Simulation summary

tetragonal ordered InSn0.5Ge0.5Br3 (space group P4mm)
functional: r2SCAN+rVV10
mean Bader charge (In): 0.77 e
mean Bader charge (Sn): 1.19 e
mean Bader charge (Ge): 0.98 e
mean Bader charge (Br): -0.62 e